First-principles data

| compound | space group | theory | result |
|---|---|---|---|
| Sc$_{4}$GeN$_{3}$ | P6$_{3}$/mmc, hexagonal | r²SCAN | Fermi-level DOS projected onto Sc 3d orbitals (per eV per Sc atom) 0.22; Fermi-level DOS projected onto Ge 4s orbitals (per eV per Ge atom) 0.012; Fermi-level DOS projected onto Ge 4p orbitals (per eV per Ge atom) 0.18; Fermi-level DOS projected onto N 2p orbitals (per eV per N atom) 0.013 |
| ScTaAl2 | P4/mmm | r²SCAN | Fermi-level DOS projected onto Sc 3d orbitals (per eV per Sc atom) 0.68; Fermi-level DOS projected onto Ta 5d orbitals (per eV per Ta atom) 0.43; Fermi-level DOS projected onto Al 3p orbitals (per eV per Al atom) 0.12 |
| UHf$_{3}$Se$_{8}$ | C2/m, monoclinic | r2SCAN+rVV10 | Fermi-level DOS projected onto U 6d orbitals (per eV per U atom) 0.067; Fermi-level DOS projected onto U 5f orbitals (per eV per U atom) 2.07; Fermi-level DOS projected onto Hf 5d orbitals (per eV per Hf atom) 0.19; Fermi-level DOS projected onto Se 4p orbitals (per eV per Se atom) 0.036 |
| Ti4Ta2Au3C3 | C2/c | r²SCAN | Fermi-level DOS projected onto Ti 3d orbitals (per eV per Ti atom) 0.68; Fermi-level DOS projected onto Ta 5d orbitals (per eV per Ta atom) 0.48; Fermi-level DOS projected onto Au 5d orbitals (per eV per Au atom) 0.10; Fermi-level DOS projected onto C 2p orbitals (per eV per C atom) 0.073 |
| LaPtSn$_{3}$ | P2$_{1}$/m, monoclinic | r²SCAN | Fermi-level DOS projected onto La 5d orbitals (per eV per La atom) 0.32; Fermi-level DOS projected onto La 4f orbitals (per eV per La atom) 0.11; Fermi-level DOS projected onto Pt 5d orbitals (per eV per Pt atom) 0.18; Fermi-level DOS projected onto Sn 5s orbitals (per eV per Sn atom) 0.052; Fermi-level DOS projected onto Sn 5p orbitals (per eV per Sn atom) 0.26 |
| ZrFe$_{4}$Al | F-43m, cubic | r²SCAN | Fermi-level DOS projected onto Zr 4d orbitals (per eV per Zr atom) 0.57; Fermi-level DOS projected onto Fe 3d orbitals (per eV per Fe atom) 0.70; Fermi-level DOS projected onto Al 3p orbitals (per eV per Al atom) 0.29 |
| Ba$_{3}$Fe$_{3}$O$_{8}$ | Amm2, orthorhombic | r2SCAN+U | Fermi-level DOS projected onto Ba 5d orbitals (per eV per Ba atom) 0.008; Fermi-level DOS projected onto Fe 3d orbitals (per eV per Fe atom) 0.063; Fermi-level DOS projected onto O 2p orbitals (per eV per O atom) 0.071 |
| Zr$_{5}$Sb | Cmmm, orthorhombic | r²SCAN | Fermi-level DOS projected onto Zr 4d orbitals (per eV per Zr atom) 1.18; Fermi-level DOS projected onto Sb 5s orbitals (per eV per Sb atom) 0.025; Fermi-level DOS projected onto Sb 5p orbitals (per eV per Sb atom) 0.17 |
| WRhB | Cmcm, orthorhombic | r²SCAN | Fermi-level DOS projected onto W 5d orbitals (per eV per W atom) 0.67; Fermi-level DOS projected onto Rh 4d orbitals (per eV per Rh atom) 0.85; Fermi-level DOS projected onto B 2p orbitals (per eV per B atom) 0.077 |
| Au3Sn3Sb | P21/m | r²SCAN | Fermi-level DOS projected onto Au 5d orbitals (per eV per Au atom) 0.091; Fermi-level DOS projected onto Sn 5s orbitals (per eV per Sn atom) 0.067; Fermi-level DOS projected onto Sn 5p orbitals (per eV per Sn atom) 0.42; Fermi-level DOS projected onto Sb 5s orbitals (per eV per Sb atom) 0.042; Fermi-level DOS projected onto Sb 5p orbitals (per eV per Sb atom) 0.59 |
| CaNi2Sn3 | C2/m | r²SCAN | Fermi-level DOS projected onto Ca 3d orbitals (per eV per Ca atom) 0.29; Fermi-level DOS projected onto Ni 3d orbitals (per eV per Ni atom) 0.43; Fermi-level DOS projected onto Sn 5s orbitals (per eV per Sn atom) 0.065; Fermi-level DOS projected onto Sn 5p orbitals (per eV per Sn atom) 0.30 |
| Ag$_{5}$InSn | C2/c, monoclinic | r²SCAN | Fermi-level DOS projected onto Ag 4d orbitals (per eV per Ag atom) 0.047; Fermi-level DOS projected onto In 5s orbitals (per eV per In atom) 0.094; Fermi-level DOS projected onto In 5p orbitals (per eV per In atom) 0.46; Fermi-level DOS projected onto Sn 5s orbitals (per eV per Sn atom) 0.059; Fermi-level DOS projected onto Sn 5p orbitals (per eV per Sn atom) 0.54 |
| Y$_{3}$PdSe$_{2}$ | Fddd, orthorhombic | r²SCAN | Fermi-level DOS projected onto Y 4d orbitals (per eV per Y atom) 0.76; Fermi-level DOS projected onto Pd 4d orbitals (per eV per Pd atom) 0.15; Fermi-level DOS projected onto Se 4p orbitals (per eV per Se atom) 0.067 |
| SrLa$_{2}$Ni | R3m, rhombohedral | r²SCAN | Fermi-level DOS projected onto Sr 4d orbitals (per eV per Sr atom) 0.71; Fermi-level DOS projected onto La 5d orbitals (per eV per La atom) 1.12; Fermi-level DOS projected onto La 4f orbitals (per eV per La atom) 0.10; Fermi-level DOS projected onto Ni 3d orbitals (per eV per Ni atom) 0.12 |
| NaSn$_{2}$Sb$_{2}$ | R-3m, rhombohedral | r2SCAN+rVV10 | Fermi-level DOS projected onto Sn 5s orbitals (per eV per Sn atom) 0.14; Fermi-level DOS projected onto Sn 5p orbitals (per eV per Sn atom) 0.26; Fermi-level DOS projected onto Sb 5s orbitals (per eV per Sb atom) 0.015; Fermi-level DOS projected onto Sb 5p orbitals (per eV per Sb atom) 0.67 |
| Sc$_{6}$BiAs$_{2}$Te$_{3}$ | C2/m, monoclinic | r²SCAN | Fermi-level DOS projected onto Te 5p orbitals (per eV per Te atom) 0.056 |